DFT-PBEsol gives monoclinic Rb₃KGe₂As₄ (#8) a unit cell volume of 645.0 Å³ and a number of atoms in the cell of 20. DFT (LDA) gives rhombohedral In₄S₃SeTe₂ (#160) a conventional cell volume (hexagonal axes) of 731.6 Å³ and a number of formula units Z of 3. DFT-r2SCAN predicts that Pt2Mo-type Ni₂V (#71) has a conventional cell volume (6 atoms) of 66.60 Å³ and a volume per atom of 11.10 Å³. DFT (LDA) predicts that rhombohedral Ga₂In₃Sb₅ (#160) has a unit cell volume (hexagonal axes) of 945.4 Å³ and a number of formula units Z of 3. HSEsol predicts that tetragonal Cd₈Mg₂₇SiTe₃₆ (#115) has a unit cell volume (72 atoms) of 2398 Å³. DFT-HSE06 gives rhombohedral Al₂ScBN₄ (#160) a cell volume V (hexagonal axes, Z = 3) of 245.3 Å³. DFT-r2SCAN gives cubic Al₆ScGd (#225) a volume of the unit cell of 581.8 Å³, a number of formula units Z of 4 and a volume per atom of 18.18 Å³. DFT-r2SCAN predicts that Sr2HfAlO6 (Fm-3m) has a volume of the conventional unit cell (Z = 4) of 494.0 Å³. DFT-PBEsol predicts that orthorhombic PtMo₃NbTa₃ (#47) has a unit cell volume of 130.6 Å³, a number of atoms in the cell of 8 and a volume per atom of 16.32 Å³. DFT-r2SCAN gives MgTi2O4 (Cmcm) a volume of the conventional unit cell (Z = 4) of 272.8 Å³. DFT-PBE predicts that C11b niobium disilicide has a volume of the conventional unit cell of 89.27 Å³ and a number of atoms in the cell of 6. DFT-r2SCAN gives orthorhombic U₂BN₂ (#63) a conventional cell volume (Z = 4) of 258.8 Å³. DFT-r2SCAN predicts that CsHgF5 (Imma) has a unit cell volume of 580.2 Å³ and a number of formula units Z of 4. DFT-r2SCAN predicts that trigonal ZnLiNaS₂ (#156) has a unit-cell volume of 90.75 Å³ and a number of atoms in the cell of 5. DFT-r2SCAN gives orthorhombic BeCaO₂ (#33) a unit cell volume (16 atoms) of 173.8 Å³ and a volume per atom of 10.86 Å³. DFT-PBE gives cubic NiW₃ (#221) a unit cell volume of 59.51 Å³ and a number of formula units Z of 1.